First-principles data

1. La2Ir4Ge3As (P-4m2): r²SCAN average interband contribution to Im(ε) in the 800–2500 nm range 33
2. GaGe2Si (I-42d): r²SCAN average interband contribution to Im(ε) in the 800–2500 nm range 15
3. Nd5Sb3 (neodymium antimonide) (P63/mcm): r²SCAN+rVV10 average interband contribution to Im(ε) in the 800–2500 nm range 15
4. CaYNi2P2 (calcium yttrium nickel phosphide) (P-3m1): r²SCAN average interband contribution to Im(ε) in the 800–2500 nm range 25